Formula; Symmetry; Case; Method; Calculated Eg [eV]; observed
Ti7As2S2; Imm2; -; DFT (r2SCAN); 0.00; -
Nb2O5; P21/m, no. 11; -; r²SCAN+rVV10; 3.05; Nb2O5 (phase not stated): band gap = 3.48 eV
Cr2Ti3Ge3; P63/mcm, no. 193; -; DFT (r2SCAN); 0.00; -
C21H16N2; P-1; -; hybrid DFT (HSE06); 4.15; -
GaBi3S3Te3; Pm, no. 6; +2.4% (001) biaxial strain; evGW0@r²SCAN; 1.15; -
La5O4(SeO3)2Br3; C2/m; -; hybrid DFT (HSE06); 4.94; -
CrRb3Te4; I-43m, no. 217; -1.5% (001) biaxial strain; PBEsol+SOC; 0.00; -
V2LuLaO8; I-4m2, no. 119; -; DD-RSH-CAM; 5.93; -
Sb4Ta2O11; P-1, no. 2; +3% biaxial strain in (001), no Poisson relaxation; hybrid DFT (HSE06); 3.87; -
CuAlS2O8; C2/m, no. 12; -; hybrid DFT (HSE06); 4.85; -
V2MgO6; Cmce, no. 64; -; hybrid DFT (HSE06); 4.33; -
ZrAgRbTe3; P21/m, no. 11; -; hybrid DFT (HSE06); 0.64; -
BiKRbCs; F-43m, no. 216; -; hybrid DFT (HSE06); 1.05; -
C16H11ClO2; P-1; -; r²SCAN+rVV10; 2.89; -
ZnSn(As0.104P0.896)2; I-42d, no. 122; chemically disordered alloy; hybrid DFT (HSE06); 1.62; -
Ti2AlC; R-3m; -1% biaxial strain in the (11-20) plane; DFT (r2SCAN); 0.00; unstrained Ti2AlC (MAX phase, P63/mmc): band gap = 0 eV (a metal, no gap)